First-principles data

V2Mn3CoGa2 (R3m)
functional: r2SCAN meta-GGA
K_0: 113 GPa